With HSE06 + spin-orbit coupling, we obtain for β-TeI in C2/m a carrier concentration n = p in the undoped material at 600 K of 3.3e+15 cm^-3 and a carrier concentration n = p in the undoped material at 900 K of 2.2e+17 cm^-3.
With r²SCAN + spin-orbit coupling, we obtain for Zn₂Sr₂O₂TeSe in P3m1 a carrier concentration n = p in the undoped material at 600 K of 1.5e+14 cm^-3 and a carrier concentration n = p in the undoped material at 900 K of 1.4e+16 cm^-3.